r²SCAN+rVV10 predicts that AsSbSr₃ (P2₁/c, no. 14) has a volume of the conventional unit cell (Z = 4) of 702.2 Å³.

PBE predicts that aluminum hafnium vanadium oxide (AlHf₂VO₈) (I-4, no. 82) has a unit cell volume (24 atoms) of 252.4 Å³ and a volume per atom of 10.52 Å³.

r2SCAN gives VAu intermetallic (P4/mmm, no. 123) a unit-cell volume (2 atoms) of 30.35 Å³.

PBEsol gives aluminum tantalum oxide (AlTaO₄) (C2/m, no. 12) a volume of the unit cell of 282.6 Å³ and a number of formula units Z of 4.

r2SCAN gives Lu7Ni2Te2 (Imm2) a volume of the conventional unit cell (22 atoms) of 535.5 Å³ and a volume per atom of 24.34 Å³.

HSE06 gives strontium ruthenium arsenide (SrRu₂As₂) (I4/mmm, no. 139) a unit cell volume (10 atoms) of 194.8 Å³.

PBEsol gives SrMgO2 (P4/mmm) a conventional cell volume (4 atoms) of 55.17 Å³.

PBE gives TaNb2VO10 (Pm) a unit-cell volume of 189.9 Å³ and a number of atoms in the cell of 14.

PBEsol predicts that tetragonal SrSnO3 (I4/mcm) has a cell volume V (Z = 4) of 264.1 Å³ and a volume per atom of 13.21 Å³.

PET-OMAD-S (machine-learned potential) predicts that SrAg₂Ga intermetallic (R-3m, no. 166) has a unit cell volume (hexagonal axes) of 282.0 Å³ and a number of formula units Z of 3.

TM gives strontium nickel oxide (SrNi₂O₆) (P-31m, no. 162) a volume of the conventional unit cell (9 atoms) of 110.6 Å³.

MACE-MPA-0 (machine-learned potential) predicts that In (Im-3m, no. 229) has a unit-cell volume of 55.00 Å³ and a number of atoms in the cell of 2.

PBEsol predicts that Ir₂K₂SeTe₃ (Cm, no. 8) has a volume of the conventional unit cell (16 atoms) of 422.8 Å³.

HSE06 predicts that CaLaPdAu intermetallic (F-43m, no. 216) has a volume of the unit cell of 393.9 Å³ and a number of formula units Z of 4.

r²SCAN+rVV10+SOC predicts that lead tin selenide (Pb₇SnSe₈) (Fm-3m, no. 225) has a cell volume (Z = 4) of 1821 Å³ and a volume per atom of 28.46 Å³.

PBE gives Sr3Ca5In2Bi2 (Fmm2) a unit-cell volume of 1770 Å³ and a number of atoms in the cell of 48.

r2SCAN predicts that Mn2Fe2Rh5Hg3 (P4/mmm) has a unit cell volume of 402.2 Å³ and a number of formula units Z of 2.

WC predicts that L10 FePt (remark: not the ground state) has a unit cell volume of 27.00 Å³ and a number of atoms in the cell of 2.

PET-MAD-S 1.6 (machine-learned potential) gives lead copper tungsten sulfide (Pb₂CuWS₆) (I4/m, no. 87) a cell volume V of 412.7 Å³, a number of atoms in the cell of 20 and a volume per atom of 20.64 Å³.

PBEsol predicts that cubic H₂Ti has a conventional cell volume of 83.80 Å³, a number of formula units Z of 4 and a volume per atom of 6.983 Å³.

PBE predicts that tetragonal As₂BaFe₂ (I4/mmm, no. 139) (remark: doubtful) has a unit-cell volume (Z = 2) of 197.7 Å³.

PBEsol gives MoAl intermetallic (Pmma, no. 51) a cell volume V of 59.84 Å³, a number of atoms in the cell of 4 and a volume per atom of 14.96 Å³.

LDA predicts that chalcopyrite AgInSe₂ (I-42d, no. 122) has a unit cell volume (Z = 4) of 426.9 Å³.

PBEsol predicts that FePdMnNi (C2/m) (remark: doubtful) has a cell volume V of 188.7 Å³ and a number of atoms in the cell of 16.